Simulation summary

The (10-12) surface plane of trigonal TiBiSbO6 (space group P-31c) (outermost layer 2 O, subsurface 2 O and TiSb) was studied in r2SCAN, where its out-of-plane displacement of outer oxygen atoms (positive away from the slab centre) equals -0.07 Å.